DFT results

Zn2SSe in Cmc21 by Stillinger-Weber (force field) → conventional cell volume 342.7 Å³, number of formula units Z 4
orthorhombic AgW4 in Fmmm, no. 69 by PET-OMat-S (machine-learned potential) → conventional cell volume 328.6 Å³, number of formula units Z 4, volume per atom 16.43 Å³
triclinic C14N2H6TeSe in P1, no. 1 by r²SCAN+D3(BJ) → conventional cell volume 289.7 Å³, number of atoms in the cell 24
monoclinic CaCdCl2O2Pb in Cm, no. 8 by SevenNet-l3i5 (machine-learned potential) → conventional cell volume (14 atoms) 304.5 Å³, volume per atom 21.75 Å³